- β-gallium(III) oxide (space group C2/m), substitutional Nb impurity at the Ga site (Nb_Ga), Wyckoff site 4i, x = 0.34, y = 0, z = 0.19: hybrid DFT (HSE06) (remark: further charges may be stable) (2+/+) level relative to the valence band maximum 2.82 eV, (2+/+) level's depth below the conduction band minimum 1.39 eV
- CuGa2AsS2 (space group I-4m2), Ga on Cu's site: hybrid DFT (HSE06) (2+/+) level relative to the valence band maximum 1.10 eV, (2+/+) level's depth below the conduction band minimum 0.07 eV, (+/0) level relative to the valence band maximum 1.15 eV, donor ionization energy (+/0) 0.02 eV
- 1:2 ordered perovskite barium magnesium tantalate, substitutional N impurity at the O site (N_O), Wyckoff 3e, x = 0.5, y = 0, z = 0: DD-RSH-CAM (remark: further charges may be stable) (2+/+) level relative to the valence band maximum 2.28 eV, (2+/+) level's depth below the conduction band minimum 3.82 eV, (+/0) level relative to the valence band maximum 2.35 eV, donor ionization energy (+/0) 3.75 eV
- Be2 Mg1 Te3 (space group Cc), Te vacancy (V_Te), Wyckoff position 4a (0.36, 0.23, 0.63): DD-RSH-CAM (remark: further charges may be stable) (2+/0) level relative to the valence band maximum 1.61 eV, (2+/0) level's depth below the conduction band minimum 1.49 eV, acceptor ionization energy (0/-) 2.64 eV, (0/-) level's depth below the conduction band minimum 0.45 eV, (-/2-) level relative to the valence band maximum 2.65 eV, (-/2-) level's depth below the conduction band minimum 0.44 eV
- monoclinic zirconium dioxide (space group P2₁/c), interstitial H (Hᵢ): PBE0 (+/-) level relative to the valence band maximum 4.39 eV
- ordered Cd₀.₅Zn₀.₅O (space group Pna2₁), native O interstitial (Oᵢ): hybrid DFT (HSE06) (+/0) level relative to the valence band maximum 0.74 eV, donor ionization energy (+/0) 0.86 eV
- Ag2 Ba1 S2 (space group P3̄m1), native Ag interstitial (Agᵢ): r2SCAN with HSE06 band edges (+/0) level relative to the valence band maximum 1.95 eV, donor ionization energy (+/0) 0.01 eV
- quartz (silicon dioxide) (space group P3₂21), substitutional Mg impurity at the Si site neighboring interstitial Na (Mg_Si–Naᵢ): DFT (r2SCAN) acceptor ionization energy (0/-) 1.49 eV
- orthorhombic perovskite BTO, interstitial H (Hᵢ): DD-RSH-CAM (remark: further charges may be stable; By its imaginary polar vibration the perfect crystal would distort at 0 K, and these numbers are for the undistorted form) (+/0) level relative to the valence band maximum 3.45 eV
- In3GaP4 (space group P-43m), interstitial P: r2SCAN with HSE06 band edges (+/0) level relative to the valence band maximum 1.02 eV, donor ionization energy (+/0) 0.55 eV, acceptor ionization energy (0/-) 1.35 eV, (0/-) level's depth below the conduction band minimum 0.22 eV
- bismuth indate (BiInO₃) (space group Pna2₁), substitutional vanadium impurity at the In site: hybrid DFT (HSE06) (2+/+) level relative to the valence band maximum 1.40 eV, (2+/+) level's depth below the conduction band minimum 2.78 eV, (+/0) level relative to the valence band maximum 2.14 eV, donor ionization energy (+/0) 2.04 eV, acceptor ionization energy (0/-) 3.09 eV, (0/-) level's depth below the conduction band minimum 1.09 eV
- petedunnite (CaZnSi2O6) (space group C2/c), interstitial H: r2SCAN with HSE06 band edges (+/-) level relative to the valence band maximum 4.41 eV, (+/-) level's depth below the conduction band minimum 1.77 eV
- Al2 Ba1 O14 P4 (space group P1̄), substitutional N impurity at the O site (N_O), Wyckoff site 2i, x = 0.32, y = 0.37, z = 0.24: r2SCAN with HSE06 band edges (2+/+) level relative to the valence band maximum 0.52 eV, (2+/+) level's depth below the conduction band minimum 6.96 eV, (+/0) level relative to the valence band maximum 0.89 eV, donor ionization energy (+/0) 6.59 eV, acceptor ionization energy (0/-) 3.23 eV, (0/-) level's depth below the conduction band minimum 4.25 eV
- Ca2TiO4 (space group Pnma), Nb on Ti's site: DD-RSH-CAM (+/0) level relative to the valence band maximum 5.81 eV, donor ionization energy (+/0) 1.84 eV, acceptor ionization energy (0/-) 7.23 eV, (0/-) level's depth below the conduction band minimum 0.42 eV
- TaRuSb (space group F-43m), Se on Sb's site: hybrid DFT (HSE06) (remark: further charges may be stable) (+/0) level relative to the valence band maximum 1.29 eV, donor ionization energy (+/0) 0.00 eV
- Fr1 O8 Sc1 Se2 (space group P3̄), substitutional Mg impurity at the Sc site (Mg_Sc): r2SCAN with HSE06 band edges (remark: further charges may be stable) acceptor ionization energy (0/-) 2.02 eV, (0/-) level's depth below the conduction band minimum 4.20 eV
- C₁₀H₁₄Cu₂I₂N₄Se₂ (space group P2₁/c), I vacancy (V_I): r2SCAN+rVV10 with HSE06 band edges (+/0) level relative to the valence band maximum 2.00 eV, donor ionization energy (+/0) 1.55 eV, acceptor ionization energy (0/-) 2.48 eV, (0/-) level's depth below the conduction band minimum 1.07 eV
- wurtzite AlAs (space group P63mc), Se on As's site: r2SCAN with HSE06 band edges (remark: further charges may be stable) (+/-) level relative to the valence band maximum 2.27 eV, (+/-) level's depth below the conduction band minimum 0.12 eV
- HgZn2Te3 (space group Cc), Sm on Hg's site: r2SCAN+rVV10 with HSE06 band edges (remark: further charges may be stable; 4f levels left out) (+/-) level relative to the valence band maximum 1.38 eV, (+/-) level's depth below the conduction band minimum 0.06 eV
- ordered Mg₀.₅Zn₀.₅Te₀.₅Se₀.₅ (space group R3m), substitutional N impurity at the Te site (N_Te): hybrid DFT (HSE06) acceptor ionization energy (0/-) 0.11 eV, (0/-) level's depth below the conduction band minimum 2.43 eV
- As4 Ga2 Mg1 Sn1 (space group I4̄2m), substitutional O impurity at the As site (O_As): r2SCAN+rVV10 with HSE06 band edges (+/-) level relative to the valence band maximum 0.63 eV, (+/-) level's depth below the conduction band minimum 0.54 eV
- tetragonal PTO, interstitial Ru (Ruᵢ): DD-RSH-CAM (remark: further charges may be stable) (+/0) level relative to the valence band maximum 2.22 eV, donor ionization energy (+/0) 1.63 eV
- beta-silicon nitride, native Si interstitial (Siᵢ): hybrid DFT (HSE06) (3-/4-) level relative to the valence band maximum 5.49 eV, (3-/4-) level's depth below the conduction band minimum 0.28 eV
- CuPt-type In₀.₅Ga₀.₅P, substitutional Sn impurity at the In site (Sn_In): r2SCAN with HSE06 band edges (+/0) level relative to the valence band maximum 1.47 eV, donor ionization energy (+/0) 0.01 eV